Simulation summary

ikunolite (Bi4S3) (space group R-3m)
functional: r2SCAN+rVV10
cell volume V (hexagonal axes): 598.3 Å³
number of formula units Z: 3
volume per atom: 28.49 Å³

TlAlF4 (space group P4/mmm)
functional: PET-OMAD-S (machine-learned potential)
volume of the conventional unit cell (Z = 1): 84.56 Å³
volume per atom: 14.09 Å³